1. orthorhombic Ir2Pb [No. 62]: N12 cell volume 203.9 Å³, number of atoms in the cell 12
2. hexagonal Ir6NbW [No. 187]: PET-OMat-S (machine-learned potential) unit-cell volume (8 atoms) 119.4 Å³, volume per atom 14.93 Å³